Within r2SCAN, monoclinic Au$_{2}$AgIrBa$_{8}$ (No. 10) is found to have a volume of the conventional unit cell of 571.7 Å³, a number of atoms in the cell of 12 and a volume per atom of 47.64 Å³.
CaY2CF4 (R-3m) was studied in HSE06, where its volume of the conventional unit cell (hexagonal axes) equals 342.2 Å³, its number of atoms in the cell equals 24 and its volume per atom equals 14.26 Å³.
cubic In$_{4}$AsN$_{3}$ (No. 215) was studied in LDA, where its volume of the conventional unit cell (Z = 1) equals 143.1 Å³ and its volume per atom equals 17.89 Å³.
Within r2SCAN, rhombohedral YKS$_{2}$ (No. 166) is found to have a volume of the conventional unit cell (hexagonal axes) of 310.5 Å³ and a number of atoms in the cell of 12.
hexagonal Al$_{2}$Sn (No. 180) was studied in PET-OMAD-S (machine-learned potential), where its volume of the conventional unit cell (Z = 3) equals 180.1 Å³.
tetragonal TiHfO$_{4}$ (No. 115) was studied in LDA+U, where its volume of the conventional unit cell (6 atoms) equals 60.34 Å³.
Within r2SCAN, tetragonal Ru$_{4}$Nb$_{5}$B (No. 139) is found to have a volume of the conventional unit cell of 306.4 Å³ and a number of formula units Z of 2.
Within r2SCAN+U+rVV10, rhombohedral CoCa$_{4}$O$_{5}$ (No. 166) is found to have a volume of the conventional unit cell (hexagonal axes, 60 atoms) of 762.0 Å³.
tetragonal Mg$_{3}$Li$_{2}$As$_{2}$Te (No. 123) was studied in PBE, where its volume of the conventional unit cell (Z = 1) equals 165.0 Å³.
Within PBEsol, tetragonal Al$_{5}$NiCo$_{4}$ (No. 123) is found to have a volume of the conventional unit cell (10 atoms) of 113.6 Å³ and a volume per atom of 11.36 Å³.
Within r2SCAN, MgAg4Sn (C2/m) is found to have a volume of the conventional unit cell (12 atoms) of 222.5 Å³.
Within r2SCAN, rhombohedral TaY$_{6}$O$_{12}$ (No. 148) is found to have a volume of the conventional unit cell (hexagonal axes) of 771.2 Å³, a number of formula units Z of 3 and a volume per atom of 13.53 Å³.
B1 HfN was studied in PBEsol, where its volume of the conventional unit cell equals 90.99 Å³ and its number of atoms in the cell equals 8.
Within rVV10, orthorhombic C$_{4}$H$_{6}$N$_{2}$S$_{2}$Ge (No. 59) is found to have a volume of the conventional unit cell (30 atoms) of 390.5 Å³.
hexagonal MoW$_{3}$Te$_{8}$ (No. 187) was studied in LDA, where its volume of the conventional unit cell equals 290.1 Å³, its number of formula units Z equals 1 and its volume per atom equals 24.18 Å³.
CuAl3PN5 (I-42m) was studied in r2SCAN+rVV10, where its volume of the conventional unit cell equals 800.0 Å³ and its number of atoms in the cell equals 80.
Within PBEsol, Mn2FeAl (F-43m) (remark: doubtful) is found to have a volume of the conventional unit cell of 180.5 Å³ and a number of atoms in the cell of 16.
Within SevenNet-0 (machine-learned potential), orthorhombic RhMnSrAs$_{2}$ (No. 22) is found to have a volume of the conventional unit cell (20 atoms) of 402.8 Å³.
hexagonal VNbRb$_{2}$S$_{4}$ (No. 187) was studied in TM, where its volume of the conventional unit cell (Z = 1) equals 160.7 Å³.
Within r2SCAN, Ba6IrO2 (C2/c) is found to have a volume of the conventional unit cell of 1596 Å³, a number of atoms in the cell of 36 and a volume per atom of 44.33 Å³.
Within Stillinger-Weber (force field), rhombohedral Zn$_{3}$Cd$_{2}$S$_{3}$Se$_{2}$ (No. 160) is found to have a volume of the conventional unit cell (hexagonal axes) of 687.9 Å³, a number of formula units Z of 3 and a volume per atom of 22.93 Å³.
As2TeSeBr2 (P1) was studied in LDA, where its volume of the conventional unit cell equals 317.3 Å³ and its number of atoms in the cell equals 12.
tetragonal CuZrSiAs (No. 129) was studied in PBEsol, where its volume of the conventional unit cell equals 126.0 Å³ and its number of atoms in the cell equals 8.
cubic Sn$_{3}$SiGe$_{4}$ (No. 215) was studied in r2SCAN, where its volume of the conventional unit cell equals 213.8 Å³ and its number of formula units Z equals 1.